Simulation summary

[PET-OMat-S (machine-learned potential)] TaVN2 [P-6, hexagonal]: unit cell volume (12 atoms) = 127.1 Å³
[PBEsol] TiLi3 [Pm-3m]: unit-cell volume (4 atoms) = 70.44 Å³, volume per atom = 17.61 Å³
[LDA] ScMoV4 [F-43m, cubic]: cell volume V = 342.8 Å³, number of atoms in the cell = 24
[PET-OMat-S (machine-learned potential)] Hf3Ru2Co [P4/mmm, tetragonal]: volume of the conventional unit cell (Z = 1) = 99.79 Å³
[PBEsol] Ni3Au2AgPb2 [Amm2]: unit cell volume (16 atoms) = 280.2 Å³, volume per atom = 17.51 Å³
[LDA] NaInAs [P-1, triclinic]: cell volume V = 145.8 Å³, number of atoms in the cell = 6
[r2SCAN+rVV10] stannous selenide (SnSe) [P4/nmm, tetragonal]: unit-cell volume (4 atoms) = 111.5 Å³
[MS2] SrNbNO2 [P4/mmm, tetragonal]: unit cell volume = 67.63 Å³, number of atoms in the cell = 5, volume per atom = 13.53 Å³
[r2SCAN+D4] KBiTe2 [R-3m, rhombohedral]: volume of the unit cell (hexagonal axes) = 440.1 Å³, number of atoms in the cell = 12
[PBE+U] MgCr2Nb2O9 [Cmc21, orthorhombic]: unit-cell volume (56 atoms) = 687.7 Å³
[r2SCAN] SrLaC4 [P4/mmm]: volume of the conventional unit cell (6 atoms) = 106.7 Å³
[SCAN] NbRuSi [P-6m2, hexagonal]: volume of the unit cell = 44.06 Å³, number of formula units Z = 1